Calculated properties

Compound & Space group & Case & Functional & ΔE$_f$ [eV] \\
\hline
MgLaSn & P31m & neutral Sn self-interstitial, relative to the pure elements, supercell of 27 atoms & GGA-PBEsol & 1.23 \\